Calculated properties

Calculations on CrSbF8 in C2221 with r2SCAN+U yield a largest atomic moment of 2.38 μB, a magnetisation of 0.00 T and a lead of parallel spins over the best other order of -22 meV per magnetic atom.